First-principles data

| Crystal | Symmetry | Method | Result |
|---|---|---|---|
| BaCuPaS4 | P2_1/m, monoclinic | r2SCAN meta-GGA | closest Cu–S contact distance 2.23 Å; closest Pa–S contact distance 2.61 Å; closest Ba–S contact distance 2.98 Å |
| CaGe2Br6 | C2/m, monoclinic | r2SCAN+rVV10 | closest Ge–Br contact distance 2.81 Å; closest Ca–Br contact distance 2.87 Å |
| TaVMn2Ir2Al2 | P-4m2, tetragonal | r2SCAN meta-GGA | closest Mn–Al contact distance 2.56 Å; closest V–Mn contact distance 2.56 Å; closest Ir–Al contact distance 2.57 Å; closest V–Ir contact distance 2.57 Å; closest Ta–Ir contact distance 2.61 Å |
| ScPuS3 | Pnma | r2SCAN meta-GGA | closest Sc–S contact distance 2.55 Å; closest Pu–S contact distance 2.79 Å |
| BaCrSn2Cl8 | P-1, triclinic | r2SCAN+U+rVV10 | closest Cr–Cl contact distance 2.41 Å; closest Sn–Cl contact distance 2.56 Å; closest Ba–Cl contact distance 2.99 Å |
| ScTiAu4Ga2 | P4/mmm, tetragonal | r2SCAN meta-GGA | closest Au–Ga contact distance 2.78 Å; closest Ti–Au contact distance 2.78 Å; closest Sc–Au contact distance 2.85 Å |
| CaY3Mn4Si4 | P4mm, tetragonal | r2SCAN meta-GGA | closest Mn–Si contact distance 2.54 Å; closest Y–Si contact distance 2.99 Å; closest Ca–Si contact distance 3.01 Å |
| CaTiWO6 | P-31c, trigonal | r2SCAN meta-GGA | closest W–O contact distance 1.92 Å; closest Ti–O contact distance 1.96 Å; closest Ca–O contact distance 2.39 Å |
| Ni2PtCu | I4/mmm, tetragonal | r2SCAN meta-GGA | closest Ni–Cu contact distance 2.57 Å; closest Ni–Pt contact distance 2.57 Å |
| Cs2P3 | Fmmm, orthorhombic | r2SCAN+rVV10 | first-neighbor distance r(P–P) 2.15 Å; closest Cs–P contact distance 3.58 Å |
| CaLa2Ru | R3m, rhombohedral | r2SCAN meta-GGA | closest La–Ru contact distance 2.81 Å; closest Ca–La contact distance 4.07 Å |
| Tl2OsBr2Cl4 | C2/m, monoclinic | r2SCAN+rVV10 | closest Os–Cl contact distance 2.30 Å; closest Os–Br contact distance 2.50 Å; closest Tl–Cl contact distance 3.34 Å |
| HoGa2 | P6/mmm, hexagonal | r2SCAN meta-GGA | first-neighbor distance r(Ga–Ga) 2.40 Å; closest Ho–Ga contact distance 3.15 Å |
| CrPd4PtP | P4/mmm, tetragonal | r2SCAN meta-GGA | closest Pd–P contact distance 2.41 Å; closest Cr–Pt contact distance 2.75 Å |
| Au4SnBi5 | C2/m | r2SCAN+rVV10 | closest Au–Bi contact distance 2.81 Å; closest Au–Sn contact distance 2.86 Å |
| Hf3Ni2Ge3 | Cmcm | r2SCAN meta-GGA | closest Ni–Ge contact distance 2.31 Å; closest Hf–Ge contact distance 2.74 Å |
| ZnNi3(P2O7)2 | P2_1/c, monoclinic | r2SCAN+U | closest P–O contact distance 1.50 Å; closest Ni–O contact distance 2.02 Å; closest Zn–O contact distance 2.12 Å |
| C15b ZrNi5 | - | r2SCAN meta-GGA | first-neighbor distance r(Ni–Ni) 2.32 Å; closest Zr–Ni contact distance 2.76 Å |
| Cu2SiTe4 | P-42m | r2SCAN+rVV10 | closest Cu–Te contact distance 2.52 Å; closest Si–Te contact distance 2.53 Å |
| MgPd3B | C2 | r2SCAN meta-GGA | closest Pd–B contact distance 2.09 Å; closest Mg–Pd contact distance 2.65 Å |
| KGe2Te4 | Cm, monoclinic | r2SCAN+rVV10 | closest Ge–Te contact distance 2.54 Å; closest K–Te contact distance 3.41 Å |
| HfFe3P2 | C2/m, monoclinic | r2SCAN meta-GGA | closest Fe–P contact distance 2.11 Å; closest Hf–P contact distance 2.76 Å |
| CsNa2BN2 | I4/mmm, tetragonal | r2SCAN meta-GGA | closest B–N contact distance 1.35 Å; closest Na–N contact distance 2.51 Å; closest Cs–B contact distance 3.18 Å |
| BiMoO4F | C2/m, monoclinic | r2SCAN meta-GGA | closest Mo–O contact distance 1.73 Å; closest Bi–F contact distance 2.19 Å |
| C3BiH9 | P-1, triclinic | r2SCAN+rVV10 | closest C–H contact distance 1.09 Å; closest C–Bi contact distance 2.27 Å |
| YCu2 | P6/mmm | r2SCAN meta-GGA | first-neighbor distance r(Cu–Cu) 2.42 Å; closest Y–Cu contact distance 3.01 Å |
| Na4MnNp3N8 | P-1 | r2SCAN meta-GGA | closest Np–N contact distance 1.97 Å; closest Mn–N contact distance 2.03 Å; closest Na–N contact distance 2.45 Å |
| Ti3Nb2Zn3 | Immm, orthorhombic | r2SCAN meta-GGA | closest Ti–Zn contact distance 2.76 Å; first-neighbor distance r(Nb–Nb) 2.79 Å |
| TlMnCl3 | Pnma, orthorhombic | r2SCAN+U+rVV10 | closest Mn–Cl contact distance 2.44 Å; closest Tl–Cl contact distance 3.19 Å |
| AcRuOsSi2 | I-4m2, tetragonal | r2SCAN meta-GGA | closest Os–Si contact distance 2.38 Å; closest Ru–Si contact distance 2.38 Å; closest Ac–Ru contact distance 3.37 Å |
| MnGeO | Imm2, orthorhombic | r2SCAN meta-GGA | closest Ge–O contact distance 2.01 Å; closest Mn–O contact distance 2.04 Å; first-neighbor distance r(Ge–Ge) 2.70 Å |
| RhPd3Cu12 | P4/mmm, tetragonal | r2SCAN meta-GGA | first-neighbor distance r(Cu–Cu) 2.58 Å; closest Rh–Cu contact distance 2.58 Å; closest Pd–Cu contact distance 2.59 Å |